Computed values

When Ge substituting for Zr in ferroelectric orthorhombic ZrO₂ is calculated with r2SCAN with HSE06 band edges, the ε(0/+) − Ev is 0.89 eV, the Ec − ε(0/+) is 4.61 eV, the ε(2-/0) − Ev is 3.81 eV and the Ec − ε(2-/0) is 1.69 eV.
We ran r²SCAN on As substituting for Si adjacent to B substituting for Si in alpha-quartz SiO₂ (P3₂21) and found that its ε(0/+) − Ev is 0.14 eV.